We ran r²SCAN on CaVO$_2$N in P4mm and found that its mass per unit volume is 3.80 g/cm³ and its cohesive energy is 5.82 eV atom⁻¹.
We ran GGA-PBEsol on BaIn$_{3}$Sn in I4mm, No. 107 and found that its mass per unit volume is 6.61 g/cm³ and its N(E$_{F}$) is 0.30 per eV per atom.
We ran r2SCAN+U on F$_{4}$Mo$_{2}$O in Cmmm, No. 65 and found that its mass per unit volume is 4.20 g/cm³ and its decomposition energy ΔE$_{d}$ (compound minus competing phases) is 229 meV per atom.
When MgMn$_{2}$Sb$_{2}$ in P$\bar{3}$m1, No. 164 is calculated with r²SCAN, the mass per unit volume is 5.20 g/cm³ and the cohesive energy is 2.92 eV atom⁻¹.
We ran r2SCAN+D3 on As$_{2}$NbS$_{2}$ in P3m1, No. 156 and found that its mass per unit volume is 4.97 g/cm³, its decomposition energy ΔE$_{d}$ (compound minus competing phases) is 16 meV per atom and its N(E$_{F}$) is 0.61 per eV per atom.
When Be$_{3}$C$_{5}$Th$_{4}$ in Pmm2, No. 25 is calculated with vdW-DF3-opt2, the mass per unit volume is 9.04 g/cm³, the decomposition energy ΔE$_{d}$ (compound minus competing phases) is 49 meV per atom and the N(E$_{F}$) is 0.45 per eV per atom.
When ordered In$_{0.5}$Ga$_{0.5}$N in P3m1, No. 156 is calculated with GGA-PBEsol, the mass per unit volume is 6.608 g/cm³, the average nearest-neighbor distance ⟨d$_{NN}$⟩ is 1.993 Å, the cell length a is 3.351 Å, the c-axis length is 5.493 Å and the mean distance between the gallium site and the 4 closest atoms is 1.998 Å.
We ran r2SCAN+rVV10 on SbTe$_{2}$ in C2/m, No. 12 and found that its mass per unit volume is 5.89 g/cm³ and its cohesive energy is 2.67 eV atom⁻¹.
When GaAl3N2As2 in P-4m2 is calculated with GGA-PBEsol, the mass per unit volume is 4.272 g/cm³, the average nearest-neighbor distance ⟨d$_{NN}$⟩ is 2.150 Å, the cell length a is 3.618 Å, the c-axis length is 9.756 Å and the mean distance between the nitrogen site and the 4 closest atoms is 2.021 Å.
We ran r²SCAN on AlBiO$_{4}$Sr in Cm, No. 8 and found that its mass per unit volume is 7.23 g/cm³, its decomposition energy ΔE$_{d}$ (compound minus competing phases) is 75 meV per atom and its cohesive energy is 5.24 eV atom⁻¹.
We ran r2SCAN+U+rVV10 on Cl$_{8}$MoSb in Immm, No. 71 and found that its mass per unit volume is 3.24 g/cm³.
We ran r²SCAN on Cu$_{3}$O$_{8}$Pd$_{4}$ in Immm, No. 71 and found that its mass per unit volume is 6.25 g/cm³, its decomposition energy ΔE$_{d}$ (compound minus competing phases) is 57 meV per atom, its cohesive energy is 3.99 eV atom⁻¹ and its N(E$_{F}$) is 0.30 per eV per atom.
When Ge$_{2}$NaO$_{6}$Sc in C2/c, No. 15 is calculated with GGA-PBE, the mass per unit volume is 3.96 g/cm³, the decomposition energy ΔE$_{d}$ (compound minus competing phases) is -25 meV per atom and the cohesive energy is 5.34 eV atom⁻¹.
When Heusler MgNi2In in Fm-3m is calculated with r²SCAN, the mass per unit volume is 7.44 g/cm³, the cohesive energy is 3.54 eV atom⁻¹ and the N(E$_{F}$) is 0.57 per eV per atom.
We ran r²SCAN on Ga$_{3}$N$_{3}$Na$_{4}$ in P3m1, No. 156 and found that its mass per unit volume is 3.09 g/cm³, its cohesive energy is 3.02 eV atom⁻¹ and its N(E$_{F}$) is 0.167 per eV per atom.
When CuIO$_{6}$Pb in P312, No. 149 is calculated with r²SCAN, the mass per unit volume is 6.63 g/cm³, the decomposition energy ΔE$_{d}$ (compound minus competing phases) is -20 meV per atom and the cohesive energy is 3.44 eV atom⁻¹.